{"compound": "orthorhombic LiNiSnO4", "space_group": "#74", "method": "PBE+U", "conventional cell volume (28 atoms) [Å³]": 320.0}
{"compound": "rhombohedral NaIn2UI6", "space_group": "#146", "method": "r²SCAN+U", "conventional cell volume (hexagonal axes, 30 atoms) [Å³]": 1353}
{"compound": "orthorhombic MnFe2Ni5", "space_group": "#65", "method": "PBEsol", "conventional cell volume [Å³]": 172.8, "number of formula units Z": 2}
{"compound": "monoclinic ordered CaBiO2I0.25Br0.75", "space_group": "#8", "method": "PBEsol", "conventional cell volume [Å³]": 792.6, "number of atoms in the cell": 40}
{"compound": "cubic TiRuRhSn", "space_group": "#216", "method": "PBEsol", "conventional cell volume [Å³]": 244.2, "number of formula units Z": 4}
{"compound": "tetragonal Ti2WAl", "space_group": "#123", "method": "r²SCAN-L", "conventional cell volume [Å³]": 64.40, "number of formula units Z": 1, "volume per atom [Å³]": 16.10}
{"compound": "cubic LiHgN", "space_group": "#216", "method": "PET-OMAD-S (machine-learned potential)", "conventional cell volume [Å³]": 158.3, "number of formula units Z": 4}
{"compound": "orthorhombic ordered Si3Sn0.5Ge1.5C", "space_group": "#42", "method": "r2SCAN", "conventional cell volume (48 atoms) [Å³]": 894.1}
{"compound": "orthorhombic ordered Ge0.25Si0.75O2", "space_group": "#42", "method": "PBEsol", "conventional cell volume [Å³]": 888.3, "number of atoms in the cell": 48}
{"compound": "tetragonal Sr2RuNiSi2", "space_group": "#115", "method": "PBEsol", "conventional cell volume [Å³]": 137.3, "number of formula units Z": 1}
{"compound": "HgVF6", "space_group": "R-3", "method": "PET-OMat-S (machine-learned potential)", "conventional cell volume (hexagonal axes) [Å³]": 375.9, "number of formula units Z": 3}
{"compound": "monoclinic Li4RuMnO6", "space_group": "#5", "method": "PBE+U", "conventional cell volume (Z = 2) [Å³]": 219.6}
{"compound": "orthorhombic ordered Zr0.375Ti0.625Si", "space_group": "#25", "method": "PET-OMAD-S (machine-learned potential)", "conventional cell volume (16 atoms) [Å³]": 249.8}
{"compound": "orthorhombic K2MgCuH5", "space_group": "#36", "method": "r2SCAN", "conventional cell volume (36 atoms) [Å³]": 523.1}
{"compound": "trigonal CuBiAsCl", "space_group": "#156", "method": "PBE+D3(BJ)", "conventional cell volume [Å³]": 106.8, "number of atoms in the cell": 4, "volume per atom [Å³]": 26.70}
{"compound": "orthorhombic chromium vanadate", "space_group": "#74", "method": "PBE", "conventional cell volume (Z = 4) [Å³]": 271.9, "volume per atom [Å³]": 11.33}
{"compound": "rhombohedral Pt3Zn5Sn2", "space_group": "#166", "method": "r2SCAN", "conventional cell volume (hexagonal axes) [Å³]": 2646, "number of atoms in the cell": 150}
{"compound": "CsTl2F3", "space_group": "I4/mmm", "method": "r2SCAN", "conventional cell volume [Å³]": 283.7, "number of atoms in the cell": 12}
{"compound": "orthorhombic uranyl tellurite", "space_group": "#74", "method": "r²SCAN+rVV10", "conventional cell volume (28 atoms) [Å³]": 451.9}
{"compound": "monoclinic LiCrGeTe3", "space_group": "#11", "method": "r²SCAN+rVV10", "conventional cell volume [Å³]": 301.9, "number of formula units Z": 2}
{"compound": "hexagonal LaNiIn", "space_group": "#189", "method": "r2SCAN", "conventional cell volume [Å³]": 201.0, "number of formula units Z": 3}
{"compound": "trigonal RuIrAgMo", "space_group": "#156", "method": "LDA", "conventional cell volume (4 atoms) [Å³]": 57.83}
{"compound": "orthorhombic Cs2SnBr3I3", "space_group": "#42", "method": "PET-OMAD-S (machine-learned potential)", "conventional cell volume (Z = 4) [Å³]": 1414}
{"compound": "MnO2", "space_group": "P42nm", "method": "PBE", "conventional cell volume (6 atoms) [Å³]": 56.54, "volume per atom [Å³]": 9.423}